| formula | space group | system | method | remark | result |
|---|---|---|---|---|---|
| yttrium thiophosphate | #2 | - | r²SCAN+rVV10 | - | isochoric specific heat capacity (298 K) 0.515 J/(g K) |
| In4GeSb2Te | #121 | at 600 K | r²SCAN+rVV10 | - | phonon frequency below which 50% of the heat is carried for a grain size of 100 nm 36 cm^-1; phonon frequency below which 90% of the heat is carried for a grain size of 100 nm 87 cm^-1 |
| Ag0.25Cu0.75AlSe2 | #122 | statistically disordered mixed crystal | hybrid DFT (HSE06) | - | theoretical band gap Eg 2.23 eV |
| Dy5Pd2In4 | Pbam | - | DFT (r2SCAN) | - | ρ × λ (worst axis) 44.6 ×10⁻¹⁶ Ω m² |
| SnHgCu2Se2Te2 | #42 | +0.5% uniaxial strain along [010] | optB88-vdW | - | D(E) averaged from about 0.2 eV below to about 0.2 eV above EF 0.138 states/eV per atom; energy difference ΔE with respect to the unstrained lattice 0.117 meV per atom; uniaxial tensile stress (negative in compression) 0.206 GPa |
| TaY3O7 | #63 | CB electrons | r²SCAN + SOC | - | Seebeck coefficient (1e+18 cm⁻³ doping, 900 K) -760 uV/K; Seebeck coefficient (1e+19 cm⁻³ doping, 900 K) -561 uV/K; Seebeck coefficient (1e+20 cm⁻³ doping, 900 K) -363 uV/K; Seebeck coefficient (1e+21 cm⁻³ doping, 900 K) -168 uV/K |
| Cu2NiRu | #160 | (11-20) surface plane, 7.7 Å film | DFT (r2SCAN) | doubtful: the cells may be in different spin or electronic states, so their differences needn't come from the stated change | D(E) averaged from about 0.2 eV below to about 0.2 eV above EF 1.062 states/eV per atom |
| Si33C31 | P-43m | neutral Si vacancy | DFT (r2SCAN) | - | change in net magnetic moment per vacancy 1.62 μ_B |
| NbTaO5 | #9 | - | DFT (r2SCAN) | - | C11 251 GPa; C12 110 GPa; C13 108 GPa; C22 200 GPa; C23 55.2 GPa; C33 165 GPa |
| stannic oxide | - | V_O migration, rutile, q = +2 | RPA+ on HSE06's orbitals | not checked against measurements | energy barrier of the second-shortest elementary jump (2.92 Å) 1.40 eV |
| Pb0.5Sr0.5ZrO3/KNbO3 heterostructure, (001) orientation, at the in-plane lattice constant of PrScO3 | - | - | a dielectric-dependent hybrid + SOC | this method failed a lab check: barrier for electrons | conduction band offset Ec(KNbO3) − Ec(Sr0.5Pb0.5ZrO3) -2.16 eV |
| La2YSnN | P4/mmm | - | r²SCAN+rVV10 | - | bulk modulus B 82 GPa |
| GaInTi6 | #187 | - | DFT (r2SCAN) | - | bulk modulus B 109 GPa |
| Bi2Sc4PSe | #10 | - | DFT (r2SCAN) | - | imaginary part of the dielectric constant due to interband transitions at 3 eV 12; imaginary part of the dielectric constant due to interband transitions at 5 eV 8.6 |
| CuBSeS | Cc | - | DFT (r2SCAN) | - | electron Fröhlich parameter αe 0.162; polaron binding energy E_pol (electron) 9.2 meV; electron polaron effective mass 0.45 mₑ; hole Fröhlich parameter αh 0.180; E_bind of the hole polaron 10 meV; hole polaron effective mass 0.45 mₑ |
| Zn3NiTe5 | Pm | - | r²SCAN+rVV10 | - | magnetization M 0.00 μB/atom |